crystal & system & method & longitudinal modulus, as AMSET was given it [GPa] \\
\hline
tetragonal chalcocite (Cu2S) & temperature: 600, bands: hse06, carriers: electrons, doping: 19 & strained cells' stresses (r2SCAN) & 146 \\
zincblende ZnS & temperature: 600, bands: hse06, carriers: electrons, doping: 19 & strained cells' stresses (r2SCAN+rVV10) & 129 \\